Computed values

HfTiIr2 (space group Pmmm), 3 + 3 superlattice by r²SCAN → density of states within about 0.4 eV of the Fermi level 0.727 states/eV per atom
EuI₂ (space group Pnma) by r²SCAN+rVV10 shifted to the HSE06 gap → refractive index at long wavelengths 1.95, electronic permittivity 3.81, refractive index at 589 nm 2.01, birefringence at long wavelengths 0.021, birefringence at 589 nm 0.025, Abbe number 21
Na₂NiSe₂ (space group Cmc2₁) by r²SCAN → volume 21 Å³ per atom
Co₂B (space group I4/mcm) by RPA@PBEsol (remark: doubtful: it includes the strain energy of another functional's geometry) → formation energy -0.2 eV per atom
Y₂NpN₄ (space group Pbam) by r²SCAN → nearest neighbours (Np–N) 2.02 Å, nearest neighbours (Y–N) 2.33 Å
tetragonal InGaSb₂(100) [zincblende (110)] on top of cubic InAs(110) by r²SCAN+rVV10 → work of separation 1.30 J/m², shortest distance across 2.61 Å, interface dipole -0.15 eV
Ge₀.₈₁Al₀.₁₂Ti₀.₀₇O₁.₉₄ glass by r²SCAN+rVV10 (remark: a learned potential made the glass) → density 3.601 g/cm³, Young's modulus 48.894 GPa, mean coordination of the cations 4.103, mean bond length 1.761 Å, formation energy -1.953 eV/atom
Mo₂Co₃ (space group R3̄m) by PET-OMat-S (machine-learned potential) → elastic constant C11 299.4 GPa, elastic constant C12 162.2 GPa, elastic constant C13 141.0 GPa, elastic constant C33 308.7 GPa, elastic constant C44 10.02 GPa
Bi₆MgO₇(PO₄)₂ (space group C2) by r²SCAN → calculated least direct gap slope with log volume -2.65 eV, hydrostatic bulk modulus 53.0 GPa
Hf₅Ge₃ contact on ZnSe(001) by r²SCAN with HSE06 band edges (remark: this method failed its lab check) → electron barrier 0.84 eV, hole barrier 1.45 eV
CsCl-type RbBr by r²SCAN+rVV10 → shear modulus 12.0 GPa, Young's modulus 29.9 GPa, Poisson ratio 0.25, density 4.06 g/cm³, hydrostatic bulk modulus 19.7 GPa, universal anisotropy index 0.24 [lab value: bulk modulus = 14.8 GPa (CsCl structure, high-pressure phase, equation-of-state fit extrapolated to zero pressure, high-pressure X-ray diffraction); RbBr (Fm-3m): Young's modulus = 17 GPa (polycrystal, 298 K), Poisson's ratio = 0.296 (298 K, adiabatic, Hill average of single-crystal elastic constants, ultrasonic), density = 3.35 g/cm³ (single crystal, 300 K); RbBr (rock salt, Fm-3m): shear modulus = 6.46 GPa (single crystal, 300 K, Hill average of measured single-crystal constants, ultrasonic pulse)]
Fe₇Pt₃PdNi₃ (space group P4mm) by r²SCAN (remark: without LO-TO splitting) → highest zone-center phonon frequency 279 cm⁻¹